Q: What does r2SCAN give for Mn2S3 (manganese(III) sulfide) [R-3c] (at 4.5 GPa)?
A: The magnetization M is 0.00 μB per atom.

Task: estimate the r2SCAN result for Co2NiAl [P4/mmm] (-3% uniaxial strain along [110], other dimensions held).
Answer: magnetization M 0.78 μB per atom

Task: estimate the r2SCAN result for LiBa2CoH6 [P-3m1].
Answer: magnetization M 0.00 μB per atom

Q: What does r2SCAN+U give for Cs2PdNp3O12 [R-3m]?
A: The magnetization M is 0.06 μB per atom.